Computed values

| Compound | Space group | Functional | CIE L* | a* value | CIELAB b* (+ yellow, − blue) | CIELAB chroma C* |
|---|---|---|---|---|---|---|
| monoclinic Ti₈C₂N₃ | C2/m | DFT-r2SCAN | 77 | -1 | 6 | 6 |
| tetragonal ordered SrMg₁.₅Zn₀.₅Ge₂ | P4̄m2 | DFT-r2SCAN | 70 | 1 | -11 | 12 |
| orthorhombic Mg₄Pt | Pbam | DFT-r2SCAN | 91 | -1 | 6 | 6 |
| cubic Zr₆RhAu | Pm3̄ | DFT-r2SCAN | 86 | -2 | 5 | 5 |
| CeMgZn2 | Fm-3m | DFT-r2SCAN | 79 | 5 | 11 | 12 |
| tetragonal La₅GeBi₄ | I4/m | r2SCAN+rVV10 | 64 | 3 | -5 | 6 |
| rhombohedral SrLa₄Y₃Se₈ | R3̄m | r2SCAN+rVV10 | 62 | 1 | 38 | 38 |
| cubic ScAgAuIn | F4̄3m | DFT-r2SCAN | 78 | 3 | 7 | 8 |
| tetragonal Y₂Ni₃AuSn₄ | P4̄m2 | DFT-r2SCAN | 74 | -1 | 2 | 3 |
| YNi3 | R-3m | DFT-r2SCAN | 83 | 0.00 | 3 | 3 |
| cubic Cu₃Ge (copper germanide) | Pm3̄m | DFT-r2SCAN | 89 | 3 | 30 | 30 |
| hexagonal TiTaGeC | P6₃mc | DFT-r2SCAN | 74 | 3 | 2 | 3 |
| tetragonal Sr₂ZnPtO₆ | I4/m | DFT-r2SCAN | 40 | 6 | -9 | 11 |
| tetragonal ordered Hf₀.₅Ti₁.₅Zn | P4/mmm | DFT-r2SCAN | 79 | 0.00 | 4 | 4 |
| hcp lithium | P6₃/mmc | DFT-r2SCAN | 97 | 0.00 | 0.00 | 0.00 |
| Y8Sn3SbTe4 | R-3m | r2SCAN+rVV10 | 68 | 0.00 | 3 | 3 |